FePtNi in I4mm
functional: r²SCAN
volume of the unit cell (6 atoms): 76.75 Å³

Zr2PSe2 in R-3m
functional: r2SCAN+rVV10
volume of the unit cell (hexagonal axes): 336.0 Å³
number of atoms in the cell: 15
volume per atom: 22.40 Å³

V-phase Ti4Ni4Si7
functional: GGA-PBE
volume of the unit cell (60 atoms): 782.4 Å³

NaCdBi in F-43m
functional: PET-MAD-S 1.6 (machine-learned potential)
volume of the unit cell: 356.7 Å³
number of atoms in the cell: 12

BaYSc4Te8 in #10
functional: r²SCAN
volume of the unit cell (14 atoms): 463.5 Å³

Pb2BeZnSe4 in Pmmm
functional: vdW-DF2
volume of the unit cell: 222.7 Å³
number of formula units Z: 1

Mo4Pd in #69
functional: PET-OMat-S (machine-learned potential)
volume of the unit cell (20 atoms): 312.7 Å³
volume per atom: 15.63 Å³

HgB2S4 in R-3
functional: r2SCAN+rVV10
volume of the unit cell (hexagonal axes, 63 atoms): 1518 Å³

Ba2Au2Sn in #71
functional: GGA-PBEsol
volume of the unit cell (Z = 2): 290.8 Å³

Bi12SiO20 in I23
functional: GGA-PBEsol
volume of the unit cell (66 atoms): 1022 Å³

Gd3(BO3)S3 in P-1
functional: r²SCAN
volume of the unit cell: 338.8 Å³
number of formula units Z: 2
volume per atom: 16.94 Å³

PdTeBr in C2/m
functional: rev-vdW-DF2
volume of the unit cell: 311.7 Å³
number of formula units Z: 4

SmBiAl2Mo2O12 in #7
functional: r2SCAN+U
volume of the unit cell: 412.2 Å³
number of formula units Z: 2

IrAl in #6
functional: r2SCAN+SOC
volume of the unit cell: 113.8 Å³
number of atoms in the cell: 8

diamond cubic Si in Fd-3m
functional: SCAN
volume of the unit cell: 160.4 Å³
number of atoms in the cell: 8
volume per atom: 20.05 Å³

CdHgSeTe in #160
functional: GGA-PBEsol
volume of the unit cell (hexagonal axes): 377.2 Å³
number of formula units Z: 3

TiNb2Ge6 in C222
functional: r²SCAN
volume of the unit cell: 288.3 Å³
number of formula units Z: 2

ScOBr in #59
functional: r²SCAN
volume of the unit cell (6 atoms): 125.6 Å³

DyAlO3 in Pnma
functional: r²SCAN
volume of the unit cell: 202.8 Å³
number of formula units Z: 4

SiC in #166
functional: GFN1-xTB (tight binding)
volume of the unit cell (hexagonal axes): 139.8 Å³
number of atoms in the cell: 12

Cu2CdGeTeSSe2 in #8
functional: GGA-PBEsol
volume of the unit cell: 367.3 Å³
number of formula units Z: 2
volume per atom: 22.96 Å³

cubic Laves phase CaPt2
functional: TPSS
volume of the unit cell (24 atoms): 451.5 Å³

MnF2 in Pbcn
functional: r2SCAN+U
volume of the unit cell (12 atoms): 155.2 Å³

CaMgPt2O6 in #146
functional: GGA-PBEsol
volume of the unit cell (hexagonal axes): 336.3 Å³
number of formula units Z: 3